HfMnZn2 (R3m) was studied in r2SCAN, where its unit cell volume (hexagonal axes, 36 atoms) equals 567.4 Å³.
Within PET-OMAD-S (machine-learned potential), CaZn2Cu4 (I4/mmm) is found to have a unit cell volume (Z = 2) of 199.4 Å³ and a volume per atom of 14.24 Å³.
AuCu (Amm2) was studied in MACE-MPA-0 (machine-learned potential), where its unit cell volume equals 64.38 Å³ and its number of formula units Z equals 2.
Within r2SCAN, Eu2Ti2O7 pyrochlore is found to have a unit cell volume of 1061 Å³ and a number of atoms in the cell of 88.